Calculated properties

Within HLE17, NaIrS2 (R3m, No. 160) is found to have a computed band gap of 1.5 eV.